Compound	Symmetry	Functional	Result
HfTaGe2Si2	C2	vdW-DF-cx	unit cell volume 192.8 Å³; number of formula units Z 2
tetragonal potassium indium sulfide (KInS$_{2}$)	I$\bar{4}$2d	PBEsol	unit cell volume 449.7 Å³; number of atoms in the cell 16; volume per atom 28.11 Å³
monoclinic cesium potassium copper arsenide (Cs$_{3}$KCu$_{2}$As$_{2}$)	Pm	r2SCAN+rVV10	cell volume V 257.7 Å³; number of formula units Z 1
rhombohedral intermetallic AgAl	R$\bar{3}$m	PBEsol	unit cell volume (hexagonal axes) 97.23 Å³; number of atoms in the cell 6